Computed values

Within r2SCAN+rVV10, orthorhombic LiBiCl$_{4}$ in Cmmm is found to have a net magnetic moment of 0.00 μB/formula unit. Within r²SCAN, Rb3KRh2O6 in C2/m is found to have a total spin moment of 0.00 μB per formula unit.